| Compound | Space group | System | Method | Result |
|---|---|---|---|---|
| monoclinic SnTiO3 | #11 | hole transport | HSE06 + SOC | highest power factor over relaxation time (300 K) 8.8 ×10¹⁰ W/(m K² s); highest power factor over relaxation time (600 K) 21 ×10¹⁰ W/(m K² s); highest power factor over relaxation time (900 K) 32 ×10¹⁰ W/(m K² s) |
| orthorhombic Lu2SrO4 | #63 | conduction-band electrons | HSE06 + SOC | highest power factor over relaxation time (300 K) 3.8 ×10¹⁰ W/(m K² s); highest power factor over relaxation time (600 K) 11 ×10¹⁰ W/(m K² s); highest power factor over relaxation time (900 K) 19 ×10¹⁰ W/(m K² s) |
| monoclinic Zn3Se2S | #9 | conduction-band electrons | HSE06 + SOC | highest power factor over relaxation time (300 K) 1.6 ×10¹⁰ W/(m K² s); highest power factor over relaxation time (600 K) 4.4 ×10¹⁰ W/(m K² s); highest power factor over relaxation time (900 K) 7.8 ×10¹⁰ W/(m K² s) |
| Ba3Cu2Sc2O5S2 | I4/mmm | electrons | HSE06 + SOC | highest power factor over relaxation time (300 K) 4.4 ×10¹⁰ W/(m K² s); highest power factor over relaxation time (600 K) 17 ×10¹⁰ W/(m K² s); highest power factor over relaxation time (900 K) 29 ×10¹⁰ W/(m K² s) |
| monoclinic ZrHfSrBaO6 | #4 | hole transport | r²SCAN + SOC | highest power factor over relaxation time (300 K) 31 ×10¹⁰ W/(m K² s); highest power factor over relaxation time (600 K) 54 ×10¹⁰ W/(m K² s); highest power factor over relaxation time (900 K) 64 ×10¹⁰ W/(m K² s) |
| orthorhombic Bi2GeO5 | #36 | conduction-band electrons | HSE06 + SOC | highest power factor over relaxation time (300 K) 4.3 ×10¹⁰ W/(m K² s); highest power factor over relaxation time (600 K) 12 ×10¹⁰ W/(m K² s); highest power factor over relaxation time (900 K) 18 ×10¹⁰ W/(m K² s) |
| tetragonal ordered Hg0.5Cd0.5Te | #122 | hole transport | HSE06 + SOC | highest power factor over relaxation time (with a coefficient of at least 100 microvolt per K, 900 K) 27 ×10¹⁰ W/(m K² s) |
| tetragonal BeCd4Te5 | #82 | conduction-band electrons | r²SCAN + SOC | highest power factor over relaxation time (300 K) 1.3 ×10¹⁰ W/(m K² s); highest power factor over relaxation time (600 K) 3.6 ×10¹⁰ W/(m K² s); highest power factor over relaxation time (900 K) 8.8 ×10¹⁰ W/(m K² s) |
| monoclinic HgAg2SiTe2Se2 | #5 | hole transport | HSE06 + SOC | highest power factor over relaxation time (300 K) 13 ×10¹⁰ W/(m K² s); highest power factor over relaxation time (600 K) 34 ×10¹⁰ W/(m K² s); highest power factor over relaxation time (900 K) 50 ×10¹⁰ W/(m K² s) |
| B1 LaP | - | hole transport | HSE06 + SOC | highest power factor over relaxation time (300 K) 16 ×10¹⁰ W/(m K² s); highest power factor over relaxation time (600 K) 58 ×10¹⁰ W/(m K² s); highest power factor over relaxation time (900 K) 110 ×10¹⁰ W/(m K² s) |
| CrVO4-type InPO4 | Cmcm | electrons | HSE06 + SOC | highest power factor over relaxation time (300 K) 2.6 ×10¹⁰ W/(m K² s); highest power factor over relaxation time (600 K) 7.2 ×10¹⁰ W/(m K² s); highest power factor over relaxation time (900 K) 13 ×10¹⁰ W/(m K² s) |
| tetragonal SnSr3Te4 | #123 | hole transport | HSE06 + SOC | highest power factor over relaxation time (300 K) 28 ×10¹⁰ W/(m K² s); highest power factor over relaxation time (600 K) 44 ×10¹⁰ W/(m K² s); highest power factor over relaxation time (900 K) 56 ×10¹⁰ W/(m K² s) |
| monoclinic SnTi2Ca2O8 | #12 | conduction-band electrons | r²SCAN + SOC | highest power factor over relaxation time (300 K) 14 ×10¹⁰ W/(m K² s); highest power factor over relaxation time (600 K) 20 ×10¹⁰ W/(m K² s); highest power factor over relaxation time (900 K) 21 ×10¹⁰ W/(m K² s) |
| tetragonal SnCa3Te4 | #123 | conduction-band electrons | HSE06 + SOC | highest power factor over relaxation time (with a coefficient of at least 100 microvolt per K, 300 K) 7.8 ×10¹⁰ W/(m K² s); highest power factor over relaxation time (with a coefficient of at least 100 microvolt per K, 600 K) 35 ×10¹⁰ W/(m K² s) |
| Pt2Bi2O7 pyrochlore | - | hole transport | HSE06 + SOC | highest power factor over relaxation time (300 K) 4.4 ×10¹⁰ W/(m K² s); highest power factor over relaxation time (600 K) 12 ×10¹⁰ W/(m K² s); highest power factor over relaxation time (900 K) 21 ×10¹⁰ W/(m K² s) |
| orthorhombic ordered Hg0.25Zn0.75S | #31 | hole transport | HSE06 + SOC | highest power factor over relaxation time (with a coefficient of at least 100 microvolt per K, 300 K) 7.7 ×10¹⁰ W/(m K² s) |